First-principles data

At the r2SCAN level, orthorhombic barium hydroxybromide (space group Pnma) shows an RMS atomic displacement (Ba, a axis, 298 K) of 0.128 Å, a √⟨u_b²⟩ of Ba at 298 K of 0.119 Å, a √⟨u_c²⟩ of Ba at 298 K of 0.165 Å, an RMS atomic displacement (O, a axis, 298 K) of 0.132 Å, a √⟨u_b²⟩ of O at 298 K of 0.135 Å and a √⟨u_c²⟩ of O at 298 K of 0.159 Å.

According to r2SCAN, orthorhombic BaCu2O3 (barium copper oxide) (space group Cmmm) has an RMS atomic displacement (Ba, a axis, 298 K) of 0.077 Å, a √⟨u_b²⟩ of Ba at 298 K of 0.096 Å, a √⟨u_c²⟩ of Ba at 298 K of 0.084 Å, an RMS atomic displacement (Cu, a axis, 298 K) of 0.067 Å, a √⟨u_b²⟩ of Cu at 298 K of 0.064 Å and a √⟨u_c²⟩ of Cu at 298 K of 0.104 Å.

According to r2SCAN, Sr3(BO3)P (space group P63/mmc) has a √⟨u_c²⟩ of O at 298 K of 0.116 Å and a r.m.s. amplitude of thermal vibration of O transverse to the c-axis at T = 298 K of 0.078 Å.

According to r2SCAN, monoclinic Ba2Sn3O8 (barium tin oxide) (space group C2/m) has an RMS atomic displacement (Ba, a axis, 298 K) of 0.081 Å, a √⟨u_b²⟩ of Ba at 298 K of 0.087 Å, a √⟨u_c²⟩ of Ba at 298 K of 0.090 Å, an RMS atomic displacement (Sn, a axis, 298 K) of 0.076 Å, a √⟨u_b²⟩ of Sn at 298 K of 0.067 Å and a √⟨u_c²⟩ of Sn at 298 K of 0.065 Å.

At the r2SCAN+U level, monoclinic VP2O7 (space group C2/c) shows an RMS atomic displacement (V, a axis, 298 K) of 0.075 Å, a √⟨u_b²⟩ of V at 298 K of 0.093 Å, a √⟨u_c²⟩ of V at 298 K of 0.074 Å, an RMS atomic displacement (P, a axis, 298 K) of 0.076 Å, a √⟨u_b²⟩ of P at 298 K of 0.087 Å and a √⟨u_c²⟩ of P at 298 K of 0.078 Å.

At the r2SCAN level, K6CdO4 (space group P63mc) shows a √⟨u_c²⟩ of K at 298 K of 0.137 Å, a r.m.s. amplitude of thermal vibration of K transverse to the c-axis at T = 298 K of 0.135 Å, a √⟨u_c²⟩ of Cd at 298 K of 0.102 Å, a r.m.s. amplitude of thermal vibration of Cd transverse to the c-axis at T = 298 K of 0.101 Å, a √⟨u_c²⟩ of O at 298 K of 0.121 Å and a r.m.s. amplitude of thermal vibration of O transverse to the c-axis at T = 298 K of 0.127 Å.

According to r2SCAN, rhombohedral Ru2O3F3 (space group R-3) has a √⟨u_c²⟩ of Ru at 298 K of 0.061 Å, a r.m.s. amplitude of thermal vibration of Ru transverse to the c-axis at T = 298 K of 0.060 Å, a √⟨u_c²⟩ of O at 298 K of 0.092 Å, a r.m.s. amplitude of thermal vibration of O transverse to the c-axis at T = 298 K of 0.086 Å, a √⟨u_c²⟩ of F at 298 K of 0.094 Å and a r.m.s. amplitude of thermal vibration of F transverse to the c-axis at T = 298 K of 0.100 Å.

According to r2SCAN, orthorhombic trilithium arsenate (space group Pmn21) has an RMS atomic displacement (Li, a axis, 298 K) of 0.103 Å, a √⟨u_b²⟩ of Li at 298 K of 0.104 Å, a √⟨u_c²⟩ of Li at 298 K of 0.109 Å, an RMS atomic displacement (As, a axis, 298 K) of 0.071 Å, a √⟨u_b²⟩ of As at 298 K of 0.070 Å and a √⟨u_c²⟩ of As at 298 K of 0.072 Å.